DFT results

| formula | symmetry | theory | remark | result |
|---|---|---|---|---|
| Rb$_2$MnBr$_2$Cl$_2$ | Immm | r2SCAN+U+rVV10 | - | unit cell volume (14 atoms) 424.9 Å³; volume per atom 30.35 Å³ |
| InNa$_3$O$_2$ | Pmmm | DFT-PBEsol | - | unit cell volume (Z = 1) 103.2 Å³ |
| Sr | C2/m | DFT-r2SCAN | - | unit cell volume 341.7 Å³; number of atoms in the cell 6; volume per atom 56.95 Å³ |
| LiVMoO$_6$ | Cc | DFT-PBE | - | unit cell volume 1461 Å³; number of formula units Z 4; volume per atom 40.57 Å³ |
| Nb$_2$Mo$_3$O$_{14}$ | Cm | r2SCAN+rVV10 | - | unit cell volume 502.7 Å³; number of atoms in the cell 38 |
| Ir$_2$InO$_6$ | P$\bar{3}$1m | DFT-PBEsol | doubtful | unit cell volume 104.2 Å³; number of atoms in the cell 9 |
| SrPuBr$_6$ | R$\bar{3}$ | r2SCAN+U | - | unit cell volume (hexagonal axes, 24 atoms) 874.1 Å³ |
| Mg2Cd2S3Se | R3m | DFT-PBEsol | - | unit cell volume (hexagonal axes) 588.0 Å³; number of atoms in the cell 24 |
| CaPtCu$_2$ | R3m | DFT-r2SCAN | - | unit cell volume (hexagonal axes) 228.0 Å³; number of formula units Z 3 |
| In$_3$AsSb$_2$ | P3m1 | PET-OMAD-S (machine-learned potential) | - | unit cell volume 194.7 Å³; number of formula units Z 1; volume per atom 32.44 Å³ |
| NaCd6F12 | R-3 | DFT-r2SCAN | - | unit cell volume (hexagonal axes) 818.5 Å³; number of formula units Z 3 |
| Al$_4$CO$_4$ | Cmc2$_1$ | DFT (LDA) | - | unit cell volume 433.9 Å³; number of atoms in the cell 36; volume per atom 12.05 Å³ |
| Li2Pt | Fm-3m | DFT-r2SCAN | - | unit cell volume 204.4 Å³; number of formula units Z 4; volume per atom 17.03 Å³ |
| CaCu3O(PO4)3 | P21/m | DFT-r2SCAN | - | unit cell volume (Z = 2) 451.6 Å³ |
| Mg$_2$CdZnSe$_2$S$_2$ | Amm2 | OFR2 | - | unit cell volume (16 atoms) 379.4 Å³ |
| CdGaBO$_4$ | I$\bar{4}$ | DFT-r2SCAN | - | unit cell volume 164.2 Å³; number of atoms in the cell 14 |
| CaYbI$_4$ | C2/m | r2SCAN+rVV10 | - | unit cell volume (Z = 2) 475.7 Å³; volume per atom 39.64 Å³ |
| Cr$_2$GaN | R$\bar{3}$m | DFT-PBEsol | - | unit cell volume (hexagonal axes) 130.3 Å³; number of formula units Z 3; volume per atom 10.86 Å³ |
| PbGe$_5$O$_{12}$ | P$\bar{3}$1m | DFT-r2SCAN | - | unit cell volume 178.7 Å³; number of formula units Z 1; volume per atom 9.930 Å³ |
| L12 Ni$_3$Fe | - | DFT-r2SCAN | - | unit cell volume (Z = 1) 43.36 Å³; volume per atom 10.84 Å³ |
| NiO | R$\bar{3}$m | PBEsol+U | - | unit cell volume (hexagonal axes, 6 atoms) 51.85 Å³ |
| B2 CuTi | Pm-3m | MACE-MPA-0 (machine-learned potential) | - | unit cell volume 29.19 Å³; number of formula units Z 1 |
| Ga$_4$SbAsBi$_2$ | I$\bar{4}$ | WC | - | unit cell volume 463.6 Å³; number of formula units Z 2 |
| trigonal Ti$_2$C | R$\bar{3}$m | PET-OMAD-S (machine-learned potential) | - | unit cell volume (hexagonal axes, 9 atoms) 116.5 Å³ |